Computed values

C54 titanium disilicide was studied in r2SCAN meta-GGA, where its nearest neighbours (Si–Si) equals 2.52 Å and its nearest neighbours (Ti–Si) equals 2.54 Å.

In5CuNi2 [Imm2, #44] was studied in r2SCAN+rVV10, where its density of states within about 0.2 eV of the Fermi level equals 0.453 states/eV per atom.

Germanium replacing indium (GeIn) in InAsS [P21/m, #11] (1-in-8 replacement) was studied in HSE06 hybrid DFT (remark: doubtful: it includes the strain energy of another functional's geometry), where its substitution energy equals 1.18 eV.

Sn3GaCu4La2 [P-4m2, #115] was studied in r2SCAN meta-GGA, where its quadrupole coupling size (Ga) equals 30.4 MHz and its highest NQR line (Ga) equals 15.2 MHz.

CdHfO3 (cadmium hafnate) [R32, #155] (R3 ordering, 12% unlike pairs) was studied in HSE06 hybrid DFT, where its formation energy equals -2.50 eV per atom.

Within r2SCAN with HSE06 band edges, F on O's site in Na8Ga2O7 [P21/c] (site 4e at 0.04 0.65 0.61, in the growth that favours it most) (remark: further charges may be stable) is found to have a formation energy with Fermi level in mid gap of -0.04 eV.

Within optB86b-vdW, Cu substituting for Ni in NiBiTe [Pmn21] (1 in 8) (remark: doubtful: it includes the strain energy of another functional's geometry) is found to have a substitution energy of 0.48 eV.

Within r2SCAN meta-GGA, In4Mg6Sr [P-6m2, #187] is found to have an interband ε2 (3 eV) of 9.9 and an interband ε2 (5 eV) of 2.0.